Calculated properties

AgFe3O6 (R3, No. 146); r2SCAN; volume of the unit cell (hexagonal axes, Z = 3): 310.8 Å³
HgCdS4 (P2_1/c, No. 14); r2SCAN+rVV10; volume of the unit cell: 257.0 Å³; number of formula units Z: 2
TaMo2N3 (P-62m); AM05; volume of the unit cell: 60.55 Å³; number of formula units Z: 1
RaSnWO6 (Cmcm); r2SCAN; volume of the unit cell (Z = 4): 582.8 Å³